First-principles data

compound	symmetry	case	method	remark	result
ZnSO4	Pnma	interstitial H	r²SCAN with HSE06 band edges	By its imaginary polar vibration the perfect crystal would distort at 0 K, and these numbers are for the undistorted form	unpaired electrons (charge +1) 0.00; unpaired electrons (charge 0) 1; unpaired electrons (charge -1) 0.00
La6IrTe2	P-62m	-	r²SCAN+rVV10	-	states at Fermi level with spin-orbit coupling 0.76 per eV per atom
Ag3Mg4Rh2	P-3m1	-	r²SCAN	metallic, and in good metals electrons carry most of the heat	bulk over shear modulus 2.42; longitudinal sound speed 4.60 km/s; transverse sound speed 2.37 km/s; mean sound speed 2.66 km/s; Debye temperature 312 K; minimum lattice thermal conductivity 0.81 W/(m K)
monoclinic NbTe2	C2/m	-	PBEsol with spin–orbit coupling	-	highest phonon energy 34 meV
Be3S4Te2Zn3	P3m1	-	WC	-	mean electron mass 0.21 m_e
Fe3Rh4	I4/mmm	-	r²SCAN	-	magnetisation 1.69 T; spin polarisation at Fermi level -46 %
AgF5Sn(110)	C2/c	top layer Ag, then F, from the bulk band edges	r²SCAN	-	surface electron affinity 5.45 eV
O6W2Zn	Pmn21	-	r²SCAN+U	-	net moment 0.00 μB/atom
Sc2Nb4Al3C3	C2/c	-	r²SCAN	-	field gradient Vzz (Sc) 2.99 ×10²¹ V/m²; field gradient's asymmetry (Sc) 0.25; quadrupole coupling size (Sc) 15.9 MHz; highest NQR line (Sc) 3.38 MHz
NbN(10-10) [P-6m2]/ScVO4(110) [I41/amd] junction	-	-	r²SCAN+rVV10	-	shortest distance across 2.01 Å; interface dipole -0.415 eV
ordered Cs0.5Rb1.5Cd2OSe2	P1	-	r²SCAN	-	lattice constant a 7.002 Å; lattice constant b 7.583 Å; lattice constant c 8.653 Å; density 5.016 g/cm³; mean distance to the nearest neighbour 2.540 Å
BiO3Y	Pnma	point defect Pb_{Bi}	r²SCAN with HSE06 band edges	-	unpaired electrons (charge +1) 0.00; unpaired electrons (charge 0) 1; unpaired electrons (charge -1) 0.00
Ca2BiSbO6	P21/c	-	HSE	-	theoretical least direct gap 4.11 eV; theoretical band gap with spin-orbit coupling 3.12 eV
Ba2CoLa2O12Te2	R-3	-	r²SCAN+U	-	Curie Weiss temperature -33 K
ordered Zr0.5Ti0.5PtSi	P-4m2	-3% (001) biaxial strain	LDA	-	volume 16.9 Å³/atom
Fe2Ni7	P-31m	point defect V_{Fe}⁰, supercell of 27 atoms, under nickel-rich conditions	HSE	doubtful: it includes the strain energy of another functional's geometry	defect formation energy 0.49 eV
CaGa12Pd6	R-3m	-	r²SCAN	-	quadrupole coupling size (Pd) 16.7 MHz; highest NQR line (Pd) 4.43 MHz
FeB-type CuLa	-	-	r²SCAN	-	absorption of a small sphere in water (400 to 700 nm) 23 μm²/μm³; absorption of a small sphere in water (700 to 1350 nm) 4.0 μm²/μm³
CsKAuBi	Ama2	-	GGA-PBEsol	-	lowest optical phonon at the zone centre (negative if imaginary) 24.57 cm⁻¹
K3Sb2Sc	Ibam	-	r²SCAN+rVV10	-	energy of formation -0.77 eV/atom
Na2MgSiO4	Pc	-	r²SCAN	-	mean electron mass 0.46 m_e
NbNi2Si2(116)	I4/mmm	spin-restricted	r²SCAN	-	work function 4.61 eV
Be2Ca3Ge4	C2/m	-	r²SCAN	-	shear modulus 52 GPa; Young's modulus 123 GPa
Au2In2La	I4/mmm	-	HSE12	-	density of states within about 0.2 eV of the Fermi level 0.424 states/eV per atom